First-principles data

tetragonal Cs4CuNiF8 (space group P4/mmm); PBE+U; unit cell volume: 274.0 Å³; number of atoms in the cell: 14
orthorhombic Mn2FeSn3 (space group Cmmm); r²SCAN; unit cell volume (Z = 2): 232.1 Å³; volume per atom: 19.34 Å³
trigonal InAl5As3Sb3 (space group P3m1); GGA-PBEsol; unit cell volume: 321.9 Å³; number of formula units Z: 1; volume per atom: 26.82 Å³
orthorhombic Cs2Te2O5 (space group Pbca); r²SCAN; unit-cell volume: 1587 Å³; number of atoms in the cell: 72; volume per atom: 22.04 Å³
orthorhombic B5N2P2As (space group Imm2); r2SCAN+D4; unit cell volume: 189.1 Å³; number of atoms in the cell: 20
KTbS2 (space group R-3m); r²SCAN; conventional cell volume (hexagonal axes, 12 atoms): 313.0 Å³; volume per atom: 26.08 Å³
orthorhombic Sr2Nb2O7 (space group Cmcm); r²SCAN; unit cell volume (44 atoms): 615.6 Å³
rocksalt YN; WC; cell volume V (8 atoms): 114.3 Å³
orthorhombic CsCN (space group Pmmn); PET-MAD-S 1.6+D3(BJ) (machine-learned potential); cell volume (Z = 2): 182.0 Å³
monoclinic Ba3SrZn2Bi2Sb2 (space group Pm); PET-OMat-S (machine-learned potential); cell volume V: 371.4 Å³; number of atoms in the cell: 10
rhombohedral ZrTi3S8 (space group R-3m); LDA; cell volume (hexagonal axes): 680.7 Å³; number of atoms in the cell: 36
hexagonal Li6AsSb (space group P-6m2); r²SCAN; unit cell volume: 142.2 Å³; number of atoms in the cell: 8